* Ag$_2$Ga$_2$S$_3$Te (P3m1): LDA unit cell volume 178.1 Å³, number of atoms in the cell 8
* K$_2$ZnSe$_2$ (Ibam): r²SCAN unit cell volume 588.1 Å³, number of formula units Z 4, volume per atom 29.41 Å³